* P2O5 (C2/c), temperature: 300, grain: 20: Boltzmann equation in r2SCAN average κL at 300 K (BTE, r2SCAN) 21.68 W/mK, lattice contribution to the thermal conductivity along the least conducting axis at 300 K, calculated by solving the BTE with the r²SCAN functional 16.40 W/mK, lattice thermal conductivity anisotropy ratio κ_max/κ_min at 300 K (BTE, r2SCAN) 1.76, average frequency-normalised phonon linewidth at 300 K (Boltzmann transport, r2SCAN) 0.89 %, off-diagonal share of the lattice thermal conductivity at 300 K from r2SCAN Boltzmann transport 2.12 %, direction-averaged κL (r2SCAN, 300 K, 20 nm grains) 8.6 W/mK